Calculated properties

compound	space group	functional	result
Au2CuZn	P4/mmm	SOGGA	volume of the unit cell (4 atoms) 58.11 Å³
MoW<sub>2</sub>Se<sub>9</sub>	Cmmm	PET-MAD-S 1.6 (machine-learned potential)	conventional cell volume 755.0 Å³; number of formula units Z 2
SnSmK	P4/nmm	DFT (r2SCAN)	volume of the unit cell (6 atoms) 250.1 Å³
InGaAl2Se6	Cm	DFT (PBEsol)	unit cell volume (20 atoms) 471.1 Å³; volume per atom 23.55 Å³
PtBa<sub>4</sub>	Pm-3m	SevenNet-0 (machine-learned potential)	cell volume V (5 atoms) 263.1 Å³
NiPdCs<sub>2</sub>H<sub>6</sub>	P-3m1	hybrid DFT (HSE06)	unit cell volume 170.6 Å³; number of atoms in the cell 10
Ni<sub>6</sub>B<sub>5</sub>	C2	DFT (r2SCAN)	unit cell volume (22 atoms) 181.9 Å³
RuLiO<sub>3</sub>	R-3	DFT (r2SCAN)	unit cell volume (hexagonal axes) 290.1 Å³; number of atoms in the cell 30